compound & space group & case & theory & remark & result & expt. \\
\hline
AgAuZn₁₄ & Amm2, orthorhombic & - & r²SCAN & - & n(Ag 4d) per atom summed over filled states 9.9; centre of gravity of the occupied Ag 4d states with respect to the Fermi energy -5.73 eV; n(Au 5d) per atom summed over filled states 9.8; centre of gravity of the occupied Au 5d states with respect to the Fermi energy -5.52 eV; n(Zn 3d) per atom summed over filled states 10; centre of gravity of the occupied Zn 3d states with respect to the Fermi energy -8.10 eV & - \\
Ag₂C₆H₃O₄SBr·H₂O & P2₁/c, monoclinic & (010) facet & the study of adsorption in HSE06+D4 (starting from r2SCAN+rVV10's structures) & - & E_ads of CO (HSE06+D4) -0.45 eV & - \\
PrCuS₂ & P2₁/c, monoclinic & - & r²SCAN & - & Fröhlich α (electrons) 0.888; electron-polaron binding energy E_b 28 meV; polaron mass for electrons 0.52 m_e; hole Fröhlich parameter α_h 1.06; polaron binding energy E_p (holes) 34 meV; polaronic hole mass 0.71 m_e & - \\
ZnIn₂Se₃S & P1, triclinic & - & r2SCAN+rVV10 and r2SCAN & signs depend on the cell's orientation & e31 coefficient 0.03 C/m²; e32 coefficient -0.05 C/m²; e33 coefficient -0.02 C/m²; e34 coefficient 0.01 C/m²; e35 coefficient 0.01 C/m²; e36 coefficient 0.27 C/m² & - \\
InTaO4 & I41md & - & r²SCAN & - & modulus of rigidity (G) 82.6 GPa; Young's modulus of elasticity 219 GPa; Poisson's ratio (μ) 0.33; crystallographic density D_x 8.09 g/cc; incompressibility K 210 GPa; universal anisotropic index 2.7 & InTaO4 (wolframite, P2/c): bulk modulus 179 GPa \\
BiMoN₃ & Cmcm, orthorhombic & - & r²SCAN & - & lowest optical phonon frequency at Γ (imaginary shown as negative) 18.99 cm⁻¹ & - \\
ThRhAs & F-43m & - & r2SCAN+SOC & doubtful & CBM effective mass 0.12 m_e & - \\
HfNi₅Sb & P4/mmm, tetragonal & - & r²SCAN & metallic, and in good metals electrons carry most of the heat & ratio of bulk modulus to shear modulus 3.37; compressional wave velocity 4.74 km/s; v_t 2.19 km/s; Debye-averaged speed of sound 2.46 km/s; T_D 304 K; amorphous limit of the lattice thermal conductivity 0.87 W/mK & - \\
Cd2AgZn & P4mm & - & PET-MAD-S 1.6 (machine-learned potential) & doubtful: it relaxed to a cell whose proportions differ from the given one's by over 8% & lowest optical phonon frequency at Γ (imaginary shown as negative) 52.73 cm⁻¹ & - \\
Ni₂TaAl₃ & Cmmm, orthorhombic & with the lattice vectors of Ti₂TaAl₃ & PET-OMat-S (machine-learned potential) & - & lowest optical phonon frequency at Γ (imaginary shown as negative) 20.38 cm⁻¹ & - \\
BiSb₃O₉ & P2₁/m, monoclinic & point defect Sn(Bi) & r2SCAN with HSE06 band edges & - & trap level E_t − E_v (0/+) 2.20 eV; trap depth E_c − E_t (0/+) 1.48 eV; trap level E_t − E_v (−/0) 2.27 eV; trap depth E_c − E_t (−/0) 1.42 eV & - \\
MoRh₅ & Cmmm, orthorhombic & - & r²SCAN & - & E_f -0.18 eV/atom & - \\